Calculated properties

Cr10O16Sr3 [#35]
functional: r2SCAN+U
unit cell volume: 1422 Å³
number of atoms in the cell: 116

CaGdNi2Zn [Imm2]
functional: DFT-r2SCAN
unit cell volume (10 atoms): 186.4 Å³

MoNPSe3 [#12]
functional: r2SCAN+rVV10
unit cell volume: 1421 Å³
number of atoms in the cell: 72
volume per atom: 19.74 Å³

Br6SnSr5 [#12]
functional: r2SCAN+rVV10
unit cell volume (24 atoms): 923.0 Å³
volume per atom: 38.46 Å³

Pd3Se4Th [#223]
functional: r2SCAN+rVV10
unit cell volume: 344.5 Å³
number of atoms in the cell: 16
volume per atom: 21.53 Å³

Bi2Si3O9 [P63/m]
functional: HSE06+D3
unit cell volume (28 atoms): 384.7 Å³

Mo3Ta4W [#123]
functional: DFT-PBEsol
unit cell volume: 131.0 Å³
number of formula units Z: 1
volume per atom: 16.37 Å³

InAl3BAs5 [R3m]
functional: DFT (LDA)
unit cell volume (hexagonal axes): 646.6 Å³
number of formula units Z: 3

AcSeBr [P21/c]
functional: r2SCAN+rVV10
unit cell volume (12 atoms): 423.4 Å³
volume per atom: 35.28 Å³

As2CaGa2 [#166]
functional: DFT (LDA)
unit cell volume (hexagonal axes): 327.3 Å³
number of atoms in the cell: 15

Si2Sn [#139]
functional: DFT-r2SCAN
unit cell volume (6 atoms): 117.9 Å³

H6NiPb [#166]
functional: optB88-vdW
unit cell volume (hexagonal axes): 223.2 Å³
number of atoms in the cell: 24